Simulation summary

At the r2SCAN+U level, FeV(PO4)2F2 in P-1 shows an isochoric heat capacity C_V at T = 50 K of 28 J/(mol K), an isochoric heat capacity C_V at T = 100 K of 88 J/(mol K), an isochoric heat capacity C_V at T = 200 K of 181 J/(mol K), an isochoric heat capacity C_V at T = 298 K of 235 J/(mol K), an isochoric heat capacity C_V at T = 600 K of 305 J/(mol K) and an isochoric heat capacity C_V at T = 1000 K of 332 J/(mol K). According to r2SCAN, HZO (HfZrO4) in P21 has an isochoric heat capacity C_V at T = 50 K of 13.2 J/(mol K), an isochoric heat capacity C_V at T = 100 K of 42.0 J/(mol K), an isochoric heat capacity C_V at T = 200 K of 87.6 J/(mol K), an isochoric heat capacity C_V at T = 298 K of 112.8 J/(mol K), an isochoric heat capacity C_V at T = 600 K of 138.6 J/(mol K) and an isochoric heat capacity C_V at T = 1000 K of 145.2 J/(mol K). According to r2SCAN+U, CaFe2Ti2(PO4)6 in R3 has an isochoric heat capacity C_V at T = 50 K of 77 J/(mol K), an isochoric heat capacity C_V at T = 100 K of 220 J/(mol K), an isochoric heat capacity C_V at T = 200 K of 441 J/(mol K), an isochoric heat capacity C_V at T = 298 K of 574 J/(mol K), an isochoric heat capacity C_V at T = 600 K of 756 J/(mol K) and an isochoric heat capacity C_V at T = 1000 K of 826 J/(mol K). At the r2SCAN level, BaAlSi5O2N7 in P1 shows an isochoric heat capacity C_V at T = 50 K of 30 J/(mol K), an isochoric heat capacity C_V at T = 100 K of 75 J/(mol K), an isochoric heat capacity C_V at T = 200 K of 165 J/(mol K), an isochoric heat capacity C_V at T = 298 K of 234 J/(mol K), an isochoric heat capacity C_V at T = 600 K of 336 J/(mol K) and an isochoric heat capacity C_V at T = 1000 K of 373 J/(mol K). According to r2SCAN+U, LiMnVF6 in P42nm has an isochoric heat capacity C_V at T = 50 K of 30.6 J/(mol K), an isochoric heat capacity C_V at T = 100 K of 88.2 J/(mol K), an isochoric heat capacity C_V at T = 200 K of 159.3 J/(mol K), an isochoric heat capacity C_V at T = 298 K of 189.0 J/(mol K), an isochoric heat capacity C_V at T = 600 K of 214.2 J/(mol K) and an isochoric heat capacity C_V at T = 1000 K of 220.5 J/(mol K). At the r2SCAN+U level, MnV(PO4)2F2 in P-1 shows an isochoric heat capacity C_V at T = 50 K of 29 J/(mol K), an isochoric heat capacity C_V at T = 100 K of 87 J/(mol K), an isochoric heat capacity C_V at T = 200 K of 178 J/(mol K), an isochoric heat capacity C_V at T = 298 K of 232 J/(mol K), an isochoric heat capacity C_V at T = 600 K of 305 J/(mol K) and an isochoric heat capacity C_V at T = 1000 K of 332 J/(mol K). In the lab, BaSi2O5 (Pnma) shows a heat capacity of 133.8 J/(mol K) (296.43 K). At the r2SCAN level, barium disilicate (BaSi2O5) in Pnma shows an isochoric heat capacity C_V at T = 50 K of 32.0 J/(mol K), an isochoric heat capacity C_V at T = 100 K of 60.8 J/(mol K), an isochoric heat capacity C_V at T = 200 K of 103.2 J/(mol K), an isochoric heat capacity C_V at T = 298 K of 131.2 J/(mol K), an isochoric heat capacity C_V at T = 600 K of 172.8 J/(mol K) and an isochoric heat capacity C_V at T = 1000 K of 188.8 J/(mol K). Experiment gives Y2O3 (Ia-3) a heat capacity of 102.8 J/(mol K) (300 K). According to r2SCAN, cubic yttrium oxide (Y2O3) in Ia-3 has an isochoric heat capacity C_V at T = 50 K of 11.5 J/(mol K), an isochoric heat capacity C_V at T = 100 K of 39.0 J/(mol K), an isochoric heat capacity C_V at T = 200 K of 81.0 J/(mol K), an isochoric heat capacity C_V at T = 298 K of 100.5 J/(mol K), an isochoric heat capacity C_V at T = 600 K of 118.0 J/(mol K) and an isochoric heat capacity C_V at T = 1000 K of 122.0 J/(mol K). At the r2SCAN level, HfCoGa in P-62m shows an isochoric heat capacity C_V at T = 50 K of 19.8 J/(mol K), an isochoric heat capacity C_V at T = 100 K of 47.7 J/(mol K), an isochoric heat capacity C_V at T = 200 K of 66.0 J/(mol K), an isochoric heat capacity C_V at T = 298 K of 70.5 J/(mol K), an isochoric heat capacity C_V at T = 600 K of 73.8 J/(mol K) and an isochoric heat capacity C_V at T = 1000 K of 74.4 J/(mol K). According to r2SCAN, CFTSe (Cu2FeSnSe4) in I-42m has an isochoric heat capacity C_V at T = 50 K of 73.6 J/(mol K), an isochoric heat capacity C_V at T = 100 K of 138.4 J/(mol K), an isochoric heat capacity C_V at T = 200 K of 180.0 J/(mol K), an isochoric heat capacity C_V at T = 298 K of 190.4 J/(mol K), an isochoric heat capacity C_V at T = 600 K of 196.8 J/(mol K) and an isochoric heat capacity C_V at T = 1000 K of 198.4 J/(mol K). At the r2SCAN level, Cu6SnWSe8 in F-43m shows an isochoric heat capacity C_V at T = 50 K of 139 J/(mol K), an isochoric heat capacity C_V at T = 100 K of 270 J/(mol K), an isochoric heat capacity C_V at T = 200 K of 357 J/(mol K), an isochoric heat capacity C_V at T = 298 K of 379 J/(mol K), an isochoric heat capacity C_V at T = 600 K of 394 J/(mol K) and an isochoric heat capacity C_V at T = 1000 K of 397 J/(mol K). At the r2SCAN level, tychite (Na6Mg2(CO3)4(SO4)) shows an isochoric heat capacity C_V at T = 50 K of 78 J/(mol K), an isochoric heat capacity C_V at T = 100 K of 232 J/(mol K), an isochoric heat capacity C_V at T = 200 K of 394 J/(mol K), an isochoric heat capacity C_V at T = 298 K of 481 J/(mol K), an isochoric heat capacity C_V at T = 600 K of 615 J/(mol K) and an isochoric heat capacity C_V at T = 1000 K of 676 J/(mol K). According to r2SCAN, Ti5Se4 in I4/m has an isochoric heat capacity C_V at T = 50 K of 43.2 J/(mol K), an isochoric heat capacity C_V at T = 100 K of 122.4 J/(mol K), an isochoric heat capacity C_V at T = 200 K of 188.1 J/(mol K), an isochoric heat capacity C_V at T = 298 K of 207.0 J/(mol K), an isochoric heat capacity C_V at T = 600 K of 219.6 J/(mol K) and an isochoric heat capacity C_V at T = 1000 K of 223.2 J/(mol K). According to r2SCAN, Cs3B6H12Se4Br in P63mc has an isochoric heat capacity C_V at T = 50 K of 138 J/(mol K), an isochoric heat capacity C_V at T = 100 K of 203 J/(mol K), an isochoric heat capacity C_V at T = 200 K of 283 J/(mol K), an isochoric heat capacity C_V at T = 298 K of 351 J/(mol K), an isochoric heat capacity C_V at T = 600 K of 476 J/(mol K) and an isochoric heat capacity C_V at T = 1000 K of 554 J/(mol K). According to r2SCAN, AgCr2S4 in Fd-3m has an isochoric heat capacity C_V at T = 50 K of 34.3 J/(mol K), an isochoric heat capacity C_V at T = 100 K of 85.4 J/(mol K), an isochoric heat capacity C_V at T = 200 K of 140.0 J/(mol K), an isochoric heat capacity C_V at T = 298 K of 157.5 J/(mol K), an isochoric heat capacity C_V at T = 600 K of 170.1 J/(mol K) and an isochoric heat capacity C_V at T = 1000 K of 172.9 J/(mol K). At the r2SCAN+rVV10 level, C6H16Br4Cu2N2 in P21/c shows an isochoric heat capacity C_V at T = 50 K of 114 J/(mol K), an isochoric heat capacity C_V at T = 100 K of 189 J/(mol K), an isochoric heat capacity C_V at T = 200 K of 258 J/(mol K), an isochoric heat capacity C_V at T = 298 K of 309 J/(mol K), an isochoric heat capacity C_V at T = 600 K of 456 J/(mol K) and an isochoric heat capacity C_V at T = 1000 K of 570 J/(mol K).